{"formula": "Y3Cu2Ag", "sg": "P4/mmm, no. 123", "xc": "r²SCAN+D3(BJ)+SOC", "formation energy from the elements [eV atom⁻¹]": -0.3}